{"formula": "Fe1 Ir3", "sg": "P4/mmm", "xc": "BEEF-vdW", "net magnetic moment μ [μ_B/atom]": 0.00}
{"formula": "Ag1 Cu1 O2", "sg": "P6₃/mmc", "xc": "r2SCAN", "net magnetic moment μ [μ_B/atom]": 0.00}
{"formula": "Cd3 Pu1", "sg": "Pm3̄m", "xc": "LDA", "remark": "not the ground state", "net magnetic moment μ [μ_B/atom]": 0.00}
{"formula": "Au2 Mn1 Rh1", "sg": "P4/mmm", "xc": "r2SCAN", "net magnetic moment μ [μ_B/atom]": 0.00}
{"formula": "Sc2Si3", "sg": "P6/mmm", "xc": "r2SCAN", "net magnetic moment μ [μ_B/atom]": 0.00}
{"formula": "Si3P4", "sg": "P21/m", "xc": "r2SCAN", "net magnetic moment μ [μ_B/atom]": 0.00}
{"formula": "Ba8 F40 In1 Rh7", "sg": "P1̄", "xc": "r2SCAN", "net magnetic moment μ [μ_B/atom]": 0.00}
{"formula": "MnInGaTe4", "sg": "I-4", "xc": "PBEsol+SOC", "remark": "not the ground state", "net magnetic moment μ [μ_B/atom]": 0.71}
{"formula": "Al2 Ca8 In1", "sg": "Immm", "xc": "r2SCAN", "net magnetic moment μ [μ_B/atom]": 0.03}
{"formula": "strontium thiocyanate (Sr(SCN)₂)", "sg": "C2/c", "xc": "PBEsol", "net magnetic moment μ [μ_B/atom]": 0.00}
{"formula": "CuZnP2O7", "sg": "C2/c", "xc": "PBEsol", "net magnetic moment μ [μ_B/atom]": 0.09}
{"formula": "F6 Mn1 Pd1", "sg": "R3̄", "xc": "r2SCAN+U", "net magnetic moment μ [μ_B/atom]": 0.00}